Calculated properties

| compound | symmetry | system | method | remark | result |
|---|---|---|---|---|---|
| grossite Al₄CaO₇ | - | point defect Mg(Al), Wyckoff site 8f, x = 0.12, y = 0.44, z = 0.74 | r²SCAN with HSE06 band edges | further charges may be stable | PL band width W(300 K) for electron capture by the 0 state 0.84 eV |
| rhombohedral TiTa₃C₄ | R3̄m | (112̄0) surface, thickness t = 6.2 Å | PBEsol | - | calculated VBM–CBM gap 0.00 eV |
| orthorhombic Pd₅Mn₃ | Cmmm | - | r2SCAN | - | manganese 3d density of states at the Fermi energy per eV per manganese atom 0.15; palladium 4d density of states at the Fermi energy per eV per palladium atom 0.17 |
| triclinic C₉H₁₁N₃S₂ | P1̄ | - | r²SCAN+rVV10 | - | effective hole mass 24° away from the [11̄0] direction 5.5 m0; effective hole mass 20° away from the [111] direction 11 m0; effective hole mass 3° away from the [111̄] direction 18 m0 |